Task: estimate the r2SCAN shifted to the HSE06 gap result for NbIrCuGa (F-43m).
Answer: n(0) 4.87, ion-clamped dielectric constant 23.7, n at 589 nm 6.26, threshold energy for direct absorption of 1 per micrometer 1.60 eV, calculated offset of the absorption onset above the band gap 0.82 eV and threshold energy for direct absorption of 10 per micrometer 1.63 eV

Task: estimate the r2SCAN+U shifted to the HSE06 gap result for Sr2Fe2O5 (Pbam).
Answer: n(0) 2.10, ion-clamped dielectric constant 4.40, n at 589 nm 2.18, zero-frequency electronic birefringence Δn(0) 0.063, birefringence value (Δn) at λ = 589 nm 0.077 and Abbe value 17

Task: estimate the r2SCAN+rVV10 shifted to the HSE06 gap result for Ag2PuCl6 (P21/c).
Answer: n(0) 2.16, ion-clamped dielectric constant 4.66, n at 589 nm 1.93, zero-frequency electronic birefringence Δn(0) 0.143, birefringence value (Δn) at λ = 589 nm 0.215 and threshold energy for direct absorption of 1 per micrometer 1.46 eV

Q: What does r2SCAN shifted to the HSE06 gap give for LaScO2S (P4mm)?
A: The n(0) is 2.12, the ion-clamped dielectric constant is 4.48, the n at 589 nm is 2.18, the zero-frequency electronic birefringence Δn(0) is 0.004, the birefringence value (Δn) at λ = 589 nm is 0.010 and the Abbe value is 26.

Q: What does r2SCAN shifted to the HSE06 gap give for Li2Sr2AsP (P-6m2)?
A: The n(0) is 2.68, the ion-clamped dielectric constant is 7.16, the n at 589 nm is 3.20, the zero-frequency electronic birefringence Δn(0) is 0.221, the birefringence value (Δn) at λ = 589 nm is 0.704 and the threshold energy for direct absorption of 1 per micrometer is 2.10 eV.

Task: estimate the r2SCAN shifted to the HSE06 gap result for AgVTeO6 (P-31c).
Answer: n(0) 2.60, ion-clamped dielectric constant 6.76, n at 589 nm 3.40, zero-frequency electronic birefringence Δn(0) 0.138, birefringence value (Δn) at λ = 589 nm 0.253 and threshold energy for direct absorption of 1 per micrometer 1.38 eV

Task: estimate the r2SCAN shifted to the HSE06 gap result for Cs2AuBrF8 (Immm).
Answer: n(0) 1.64, ion-clamped dielectric constant 2.68, n at 589 nm 1.66, zero-frequency electronic birefringence Δn(0) 0.257, birefringence value (Δn) at λ = 589 nm 0.277 and Abbe value 42

Q: What does r2SCAN+rVV10 shifted to the HSE06 gap give for C16H15F3N2S (P-1)?
A: The n(0) is 1.77, the ion-clamped dielectric constant is 3.15, the n at 589 nm is 1.82, the zero-frequency electronic birefringence Δn(0) is 0.321, the birefringence value (Δn) at λ = 589 nm is 0.373 and the Abbe value is 20.

Q: What does r2SCAN shifted to the HSE06 gap give for Cu2ZnGeTeS3 (Cm)?
A: The n(0) is 2.91, the ion-clamped dielectric constant is 8.46, the n at 589 nm is 3.21, the zero-frequency electronic birefringence Δn(0) is 0.186, the birefringence value (Δn) at λ = 589 nm is 0.755 and the threshold energy for direct absorption of 1 per micrometer is 1.27 eV.

Task: estimate the r2SCAN shifted to the HSE06 gap result for BaPdPtO6 (P312).
Answer: n(0) 3.15, ion-clamped dielectric constant 9.89, zero-frequency electronic birefringence Δn(0) 0.651, birefringence value (Δn) at λ = 589 nm 1.433 and threshold energy for direct absorption of 1 per micrometer 1.23 eV

Q: What does r2SCAN+rVV10 shifted to the HSE06 gap give for Cs2AgAmBr6 (Fm-3m)?
A: The n(0) is 1.88, the ion-clamped dielectric constant is 3.54, the n at 589 nm is 2.15, the threshold energy for direct absorption of 1 per micrometer is 2.12 eV, the calculated offset of the absorption onset above the band gap is 0.14 eV and the threshold energy for direct absorption of 10 per micrometer is 3.02 eV.

Q: What does r2SCAN+rVV10 shifted to the HSE06 gap give for MoTeSe (P-6m2)?
A: The n(0) is 3.85, the ion-clamped dielectric constant is 14.8, the n at 589 nm is 4.43, the zero-frequency electronic birefringence Δn(0) is 0.818, the birefringence value (Δn) at λ = 589 nm is 0.750 and the threshold energy for direct absorption of 1 per micrometer is 1.49 eV.